Crystal  Space group  Case  Theory  Remark  Result
Ag6AlCd  P-6m2  -  PBEsol  -  V/N 17 Å³ per atom
MgNiRh2  P4/mmm  -  r2SCAN  -  Re εr at 633 nm wavelength -14; imaginary relative permittivity (2nk) at 633 nm 21
magnesium thioaluminate  R-3m  Al_i  r²SCAN+rVV10 with HSE06 band edges  further charges may be stable  (2+/3+) level relative to the valence band maximum 0.98 eV; (2+/3+) level's depth below the conduction band minimum 2.00 eV; (+/2+) level relative to the valence band maximum 1.13 eV; (+/2+) level's depth below the conduction band minimum 1.85 eV
CMo3N3Nb  P3m1  -  SevenNet-l3i5 (machine-learned potential)  -  frequency of the lowest Γ-point optical mode (negative values denote imaginary frequencies) 65.29 cm⁻¹
CdK2SiTe4  I-42m  (100) surface, 4.2 Å film  PBEsol  -  CBM depth below vacuum 3.3 eV
Mn3O8Te  Cmc2_1  -  r²SCAN+U  -  spacing between the uppermost valence band and the next one of like spin 0.00 eV
MnIr3Al2  P4/mmm  -  r2SCAN  -  reflectivity at 450 nm 47 %; reflectivity at 550 nm 49 %; reflectivity at 633 nm 49 %; reflectivity at 650 nm 50 %
monoclinic tantalum trisulphide  -  at 300 K  r²SCAN+rVV10  -  upper cut-off frequency enclosing 50% of the integrated spectral thermal conductivity κ(ω) 52 cm⁻¹; upper cut-off frequency enclosing 90% of the integrated spectral thermal conductivity κ(ω) 127 cm⁻¹
Cr2Ga3Zn9  P-3m1  -  r2SCAN  -  mass per unit volume 6.96 g cm⁻³
C14H10O2N4  P-1  -  r²SCAN+rVV10  -  number of 2p electrons per nitrogen atom in filled states 3.6; occupied N 2p band center relative to the valence band maximum -3.81 eV
Ni2SnTm2  P4/mbm  (110) surface, terminated by half a layer of Sn, with Tm beneath  r2SCAN  -  work function φ 4.0 eV
AlCa2Ir2Zn  Ibam  -  r2SCAN  -  Ca 3d projected DOS at the Fermi level (states/eV per Ca atom) 0.21; Ir 5d projected DOS at the Fermi level (states/eV per Ir atom) 0.18; Zn 3d projected DOS at the Fermi level (states/eV per Zn atom) 0.008; Al 3p projected DOS at the Fermi level (states/eV per Al atom) 0.19
CaLaO6SbZn  Cm  -  PBEsol  without LO-TO splitting  top zone-centre optical mode 681 cm⁻¹
MoSi2/CdS(0001) stack  -  -  r²SCAN with HSE06 band edges  this method failed a lab check: a barrier's change between two contacts on one III–V crystal; this method failed a lab check: a barrier's change between two nitrides or other such compounds on Si or Ge  electron barrier height -0.33 eV; hole barrier height 2.49 eV
ZrSnPtSe6  R3  at 1 GPa  HSE06+D3(BJ)  -  theoretical bandgap 1.1 eV
LiNbO2(0001)/AlF3(10-11)  -  -  r²SCAN+rVV10 with HSE06 band edges  -  valence band offset (LiNbO2 relative to AlF3) 9.36 eV; conduction band offset (LiNbO2 relative to AlF3) 0.977 eV
ordered Cd0.75Hg0.25Se0.25S0.75  Imm2  -  Stillinger-Weber (force field)  -  V/N 26 Å³ per atom
In2LuAlSe4S2  P1  -  EV93  -  average electron effective mass 0.18 m_e
As2CuO8Zn2  P-1  -  r2SCAN  without LO-TO splitting  top zone-centre optical mode 871 cm⁻¹
Cd2Rb2SSe2  C2/m  -  r²SCAN+rVV10  -  number of 4p electrons per rubidium atom in filled states 6.0; occupied Rb 4p band center relative to the valence band maximum -10.47 eV; number of 4d electrons per cadmium atom in filled states 10; occupied Cd 4d band center relative to the valence band maximum -7.91 eV; number of 4p electrons per selenium atom in filled states 5.2; occupied Se 4p band center relative to the valence band maximum -1.68 eV
Nb2Ru2Y  I4/mmm  -  r2SCAN  -  shear modulus G 41.3 GPa; tensile modulus 114 GPa; Poisson ratio 0.38; mass per unit volume 7.91 g cm⁻³; bulk modulus −V(∂P/∂V) 157 GPa; A^U 0.50
a-Ta-N (25 at.% N, balance Ta)  -  -  r2SCAN  a learned potential made the glass  mass density ρm 15.075 g cm⁻³; average number of nearest neighbors per atom 10.983; mean bond length ⟨d⟩ 2.805 Å; formation energy per atom (E_form) -0.443 eV/atom
Rb3CmV2O8  P-3m1  -  r2SCAN  -  total magnetic moment 0.00 μB per formula unit
Cs6GaSb3  P2_1/m  -  HSE06+D3  -  formation energy from the elements -0.6 eV/atom